Computed values

## BaNaH3 in Pm-3m
r2SCAN meta-GGA results
volume of the unit cell (5 atoms): 76.55 Å³

## BiSn2SbSe2S3 in Cm
PET-OMAD-S+D3(BJ) (machine-learned potential) results
volume of the unit cell (18 atoms): 447.9 Å³

## ScRbO2 in R-3m
r2SCAN meta-GGA results
volume of the unit cell (hexagonal axes): 175.8 Å³
number of atoms in the cell: 12

## V3SiO6 in P-1
r²SCAN+U results
volume of the unit cell: 192.2 Å³
number of formula units Z: 2